Calculated properties

* TiGeO4 in I-4m2, tetragonal: r2SCAN unit-cell volume (12 atoms) 131.7 Å³
* pyrite-type PtP2 in Pa-3: PBEsol volume of the unit cell (Z = 4) 184.6 Å³
* HfNi4Pd in F-43m, cubic: r2SCAN volume of the unit cell (Z = 4) 301.9 Å³
* TiNb2RuN4 in P-3m1, trigonal: SevenNet-0 (machine-learned potential) cell volume 84.48 Å³, number of atoms in the cell 8
* Zn7HgSe6Te2 in Amm2: PBE+D3 (remark: doubtful: the cell isn't fully relaxed) unit cell volume (32 atoms) 803.0 Å³
* YAl2N3 in P-3m1: PBEsol conventional cell volume (6 atoms) 61.65 Å³
* Pt in P6_3/mmc, hexagonal: r²SCAN+rVV10 cell volume 60.62 Å³, number of atoms in the cell 4
* Np2Ru2Sn in P4/mbm: PBE unit cell volume 201.6 Å³, number of atoms in the cell 10